Calculated properties

BaMg5Ge3 (space group Pnma) was studied in r2SCANh, where its net magnetic moment equals 0.00 μB/atom. Al$_3$Mn$_4$Ti$_2$ (space group #164) was studied in r2SCAN, where its net magnetic moment equals 0.00 μB/atom. Within r2SCAN, a thin (100)-oriented layer of Ni$_4$Fe (~7 Å slab cut parallel to {211} of the cubic parent structure, with Pt occupying the outermost Ni sites) is found to have a net magnetic moment of 1.12 μB/atom. Within r2SCAN+rVV10, MoNi3As3 (space group Pbcm) is found to have a net magnetic moment of 0.00 μB/atom.